Calculated properties

Compound	Symmetry	Method	Reflectivity for light of wavelength 450 nm [%]	Reflectivity for light of wavelength 550 nm [%]	Reflectivity for light of wavelength 633 nm [%]	Reflectivity for light of wavelength 650 nm [%]
CaIrInGa	C2/m	r²SCAN	48	50	50	51
BaPdZn2	R3m, no. 160	r²SCAN	46	62	64	64
Y3Cu8Zn	R3m, no. 160	r²SCAN	49	55	56	57
Ta2Pd3Pt2	C2/m	r²SCAN	54	51	52	53
Nb3Rh4Pd	Pmma, no. 51	r²SCAN	60	60	62	63
ScMg4Ag5	P4/mmm	r²SCAN	69	63	65	67
Nb2Mo3	P4/mmm, no. 123	r²SCAN	57	57	60	61
SrAgGa2Si	Imm2	r²SCAN	57	54	48	47
Sc4Ni3Ga16	P4/mmm, no. 123	r²SCAN	62	59	60	60
SrZrPt	P4/nmm, no. 129	r²SCAN	30	47	54	52
Ti3TaC2	R-3m, no. 166	r²SCAN	43	48	52	52
Sc2RuAl	P4/mmm, no. 123	r²SCAN	50	51	53	52
Ta2Nb3Mo2	C2/m, no. 12	r²SCAN	56	56	58	59
HfGa2Ge	I4/mmm, no. 139	r²SCAN	65	64	63	63
Rh8PdPt2	C2/m, no. 12	r²SCAN	77	81	82	82
Sc2Mg3Hf2	Cmmm	r²SCAN	59	63	65	66